formula & symmetry & method & result \\
\hline
AuAg4 & I4/mmm & PET-MAD-S 1.6 (machine-learned potential) & cell volume V (10 atoms) 175.3 Å³ \\
monoclinic Sn$_4$S$_5$Te$_3$ & Cm, monoclinic & PBE+D3(BJ) & cell volume V 622.1 Å³; number of atoms in the cell 24 \\
orthorhombic barium strontium zirconium oxide (Ba$_{24}$Sr$_{11}$ZrO$_{36}$) & Pmmm, orthorhombic & r2SCAN & cell volume V (72 atoms) 1412 Å³; volume per atom 19.61 Å³ \\
PtPd2Bi3 & R-3c & AM05 & cell volume V (hexagonal axes) 810.7 Å³; number of formula units Z 6 \\
hexagonal gallium tungsten molybdenum telluride (Ga$_2$W$_3$Mo$_3$Te$_6$) & P$\bar{6}$, hexagonal & r2SCAN+rVV10 & cell volume V 338.9 Å³; number of atoms in the cell 14 \\
trigonal cesium bismuth fluoride (CsBi$_2$F$_7$) & P$\bar{3}$m1, trigonal & r2SCAN+rVV10 & cell volume V 159.1 Å³; number of atoms in the cell 10 \\
monoclinic Cu$_2$B$_2$SSe$_3$ & C2, monoclinic & PBEsol & cell volume V 252.7 Å³; number of formula units Z 2 \\
monoclinic NbNO & C2/m, monoclinic & PBEsol & cell volume V 320.8 Å³; number of atoms in the cell 24 \\
monoclinic intermetallic Zr$_2$CoNi & P2$_1$/m, monoclinic & HSE06 & cell volume V 128.5 Å³; number of formula units Z 2 \\
MoSi2-type Ti2Zn & I4/mmm & PBEsol & cell volume V (6 atoms) 93.94 Å³ \\
CaTaO2N & Pmc21 & HSE06 & cell volume V 245.2 Å³; number of atoms in the cell 20 \\
tetragonal Cd$_4$SnS$_3$Te$_2$ & I4mm, tetragonal & PBE & cell volume V 505.0 Å³; number of formula units Z 2 \\